GdScO3 (Pnma) | hybrid HSE06, Reuss's bound at 300 K | Reuss bulk modulus at 300 K by HSE06: 167.5 GPa